{"formula": "Th7Rh3 (10-10) surface", "sg": "P63mc", "xc": "RPBE", "activation barrier E_a for dissociating gaseous H2 on the surface, calculated with the RPBE functional [eV]": 0.15, "H2 dissociation TS energy (RPBE) [eV]": 0.15, "RPBE energy of H2 fragments coadsorbed on neighboring sites [eV]": -1.03}